## SrEuTi2O6 (Fm-3m, No. 225)
DFT-PBEsol results
cell volume (Z = 4): 469.8 Å³

## Be2YN2Br (P-6m2)
PET-OMat-S (machine-learned potential) results
unit cell volume: 74.90 Å³
number of formula units Z: 1

## MgLaCu2 (P6_3/mmc, No. 194)
DFT-r2SCAN results
unit cell volume (Z = 2): 167.4 Å³

## K2CuAuBr6 (I4/mmm, No. 139)
DFT (LDA) results
unit cell volume (20 atoms): 550.7 Å³
volume per atom: 27.54 Å³

## RbTc(PO4)2 (C2/m, No. 12)
DFT-r2SCAN results
unit cell volume (24 atoms): 357.4 Å³

## cubic SrF2 (Fm-3m, No. 225)
PET-MAD-S 1.6 (machine-learned potential) results
unit cell volume (Z = 4): 194.6 Å³

## TlSmW2O8 (C2/c, No. 15)
DFT-r2SCAN results
unit cell volume (48 atoms): 658.6 Å³

## TaCu5 (P4/mmm)
OFR2 results
volume of the conventional unit cell: 74.78 Å³
number of atoms in the cell: 6

## YMnNi2Ge2 (P-3m1, No. 164)
DFT-r2SCAN results
unit cell volume (6 atoms): 94.14 Å³

## GdPd3 (Pm-3m, No. 221)
DFT-r2SCAN results
unit cell volume (4 atoms): 69.68 Å³

## Zr5Cr (P4/mmm, No. 123)
r2SCAN+rVV10 results
unit cell volume (6 atoms): 128.6 Å³

## Ba4Hg2Te3 (P-3m1)
r2SCAN+rVV10 results
unit cell volume (9 atoms): 357.4 Å³
volume per atom: 39.71 Å³